DFT results

With r2SCAN, we obtain for the (111) surface of pyrochlore La2Hf2O7 in Fd-3m (remark: may be polar) a surface energy of 1.56 J/m².
Calculations on the (10-10) AuRh<sub>4</sub>Ti<sub>3</sub> surface in R-3m (d<sub>slab</sub> = 3.8 Å) with r2SCAN yield a surface energy of 2.09 J/m².
With r2SCAN, we obtain for the (01-2) surface of Fe3CoSi4 in P1 a surface energy of 2.29 J/m².
Calculations on the (0 1 -1) C<sub>18</sub>H<sub>16</sub>CdN<sub>14</sub>O<sub>2</sub> surface in P-1 (terminated by H<sub>2</sub>N over HN) with r2SCAN+rVV10 yield a surface energy of 0.21 J/m².
Calculations on the (1 0 0) Nb<sub>11</sub>Ta surface in Immm (terminated by Nb11Ta over Nb11Ta) with r2SCAN yield a surface energy of 2.26 J/m².
Calculations on the (0 1 0) Ga<sub>8</sub>O<sub>18</sub>B<sub>4</sub> surface in Cm with r2SCAN yield a surface energy of 1.30 J/m².
Calculations on the (10-10) surface of TmMn6Sn6 in P6/mmm with r2SCAN yield a surface energy of 0.94 J/m².
With BEEF-vdW, we obtain for the (1 0 0) RuMoV surface in P4/nmm (d<sub>slab</sub> = 7.5 Å) (remark: doubtful: it includes the strain energy of another functional's geometry) a surface energy of 2.93 J/m².
Calculations on the (1 0 0) IrMgP surface in Pnma (d<sub>slab</sub> = 12.7 Å) with HSE06 (remark: doubtful: it includes the strain energy of another functional's geometry) yield a surface energy of 1.36 J/m².
With r2SCAN+rVV10, we obtain for the (0 0 1) Pb<sub>4</sub>CaTe<sub>5</sub> surface in I4/m a surface energy of 0.34 J/m².
Calculations on the (3 1 1) AlReMo<sub>2</sub> surface in Fm-3m with r2SCAN yield a surface energy of 2.58 J/m².
Calculations on the (01-12) Mn<sub>2</sub>La<sub>3</sub>Sb<sub>3</sub>O<sub>14</sub> surface in R-3m with r2SCAN yield a surface energy of 1.15 J/m².
With r2SCAN, we obtain for the (0 1 0) Sc<sub>2</sub>Si<sub>2</sub>O<sub>7</sub> surface in P-1 a surface energy of 0.93 J/m².
With PET-OMAD-S (machine-learned potential), we obtain for the (010) surface of LaYPt2 in Amm2 (7.6 Å film) a surface energy of 1.21 J/m².
With r2SCAN, we obtain for the (1 1 0) Al<sub>3</sub>AuSc<sub>4</sub> surface in P4/mmm a surface energy of 1.29 J/m².
Calculations on the (1 0 0) Bi<sub>3</sub>PS<sub>3</sub> surface in P2<sub>1</sub>/m (terminated by S over Bi) with r2SCAN+rVV10 yield a surface energy of 0.35 J/m².